First-principles data

Crystal & Symmetry & Theory & Remark & Result \\
\hline
trigonal WPbBaO$_6$ & P312 & DFT-PBEsol & - & ΔE$_f$ -2.0 eV atom⁻¹ \\
Fe$_2$SiO$_4$ olivine & - & HSE06+D3 & D3 may have made this false & calculated minimum vertical gap between the valence and conduction bands 3.14 eV \\